Calculated properties

crystal	method	result
film of cubic indium antimonide (100) on cubic ruthenium monosilicide (100), fit 2	r2SCAN+rVV10 with HSE06 band edges	hole barrier from InSb into RuSi -0.0940 eV; electron barrier from RuSi into InSb -0.702 eV
film of cubic copper(I) chloride (110) on cubic silicon(110)	r2SCAN+rVV10 with HSE06 band edges	hole barrier from CuCl into Si -0.532 eV; electron barrier from Si into CuCl 0.716 eV
film of cubic zinc selenide (110) on orthorhombic copper antimony disulfide (001)	r2SCAN+rVV10 with HSE06 band edges	hole barrier from ZnSe into CuSbS2 -0.663 eV; electron barrier from CuSbS2 into ZnSe 0.0390 eV
film of cubic aluminum arsenide (110) on triclinic Nb2Se9(010)	r2SCAN+rVV10 with HSE06 band edges	hole barrier from AlAs into Nb2Se9 -0.11 eV; electron barrier from Nb2Se9 into AlAs 0.39 eV
film of cubic antiperovskite K3OI(100) on trigonal tin disulfide (0001)	r2SCAN+rVV10 with HSE06 band edges	hole barrier from K3OI into SnS2 1.35 eV; electron barrier from SnS2 into K3OI 1.42 eV
film of cubic titanium cobalt antimonide (110) on monoclinic lead sesquioxide (10-1)	r2SCAN+rVV10 with HSE06 band edges	hole barrier from TiCoSb into Pb2O3 1.07 eV; electron barrier from Pb2O3 into TiCoSb 0.486 eV
Fddd SrN6(001) on Cmcm SnSe(010)	r2SCAN+rVV10 with HSE06 band edges	hole barrier from SrN6 into SnSe -3.71 eV; electron barrier from SnSe into SrN6 0.711 eV
Ima2 Ca2Al2O5(010) on R-3c Al2O3(01-12)	r2SCAN+rVV10 with HSE06 band edges	hole barrier from Ca2Al2O5 into Al2O3 0.367 eV; electron barrier from Al2O3 into Ca2Al2O5 -2.54 eV
film of rhombohedral barium hexafluorotitanate (11-20) on wurtzite-stannite Cu2MgSiS4(010)	r2SCAN+rVV10 with HSE06 band edges	hole barrier from BaTiF6 into Cu2MgSiS4 -4.91 eV; electron barrier from Cu2MgSiS4 into BaTiF6 -1.38 eV
film of high-temperature hexagonal barium aluminate (0001) on orthorhombic AlGaN2(010) [wurtzite (10-10)]	r2SCAN+rVV10 with HSE06 band edges	hole barrier from BaAl2O4 into AlGaN2 -1.00 eV; electron barrier from AlGaN2 into BaAl2O4 0.25 eV
film of hexagonal copper scandium oxide (11-20) on cubic strontium titanate (100)	r2SCAN+rVV10 with HSE06 band edges	hole barrier from CuScO2 into SrTiO3 0.997 eV; electron barrier from SrTiO3 into CuScO2 1.31 eV
Fm-3m RbF(100) on Amm2 BaTiO3(100)	r2SCAN+rVV10 with HSE06 band edges	hole barrier from RbF into BaTiO3 -2.55 eV; electron barrier from BaTiO3 into RbF 1.68 eV